{"formula": "Ta5Ga3B", "sg": "P63/mcm", "xc": "r2SCAN", "calculated energy band gap [eV]": 0.00}
{"formula": "Cu4AlGaS6", "sg": "Cm", "case": "-1.2% biaxial strain in the (001) plane", "xc": "HISS", "calculated energy band gap [eV]": 0.00}